Rb3CeBr6 [P21/c] by r²SCAN+U shifted to the HSE06 gap → direct absorption edge (α = 1 μm⁻¹) 6.31 eV, calculated absorption onset energy minus bandgap 1.46 eV, direct absorption edge (α = 10 μm⁻¹) 7.25 eV, direct-transition absorption coefficient α(589 nm) 0.00 per μm, photovoltaic efficiency limit of a 0.5 μm film from direct optical transitions 0.0 %
BiC<sub>2</sub>FrO<sub>6</sub> [C2/c, #15] by r²SCAN shifted to the HSE06 gap → direct absorption edge (α = 1 μm⁻¹) 5.81 eV, calculated absorption onset energy minus bandgap 0.09 eV, direct absorption edge (α = 10 μm⁻¹) 6.14 eV, direct-transition absorption coefficient α(589 nm) 0.00 per μm, photovoltaic efficiency limit of a 0.5 μm film from direct optical transitions 0.0 %
Ba5H(BO3)3 [C2221] by r²SCAN shifted to the HSE06 gap → direct absorption edge (α = 1 μm⁻¹) 5.20 eV, calculated absorption onset energy minus bandgap 0.09 eV, direct absorption edge (α = 10 μm⁻¹) 5.57 eV, direct-transition absorption coefficient α(589 nm) 0.00 per μm, photovoltaic efficiency limit of a 0.5 μm film from direct optical transitions 0.0 %
F<sub>8</sub>GaLi<sub>2</sub>Mo [Cmmm, #65] by r²SCAN+U shifted to the HSE06 gap → direct absorption edge (α = 1 μm⁻¹) 6.46 eV, calculated absorption onset energy minus bandgap 2.74 eV, direct absorption edge (α = 10 μm⁻¹) 7.91 eV, direct-transition absorption coefficient α(589 nm) 0.00 per μm, photovoltaic efficiency limit of a 0.5 μm film from direct optical transitions 0.0 %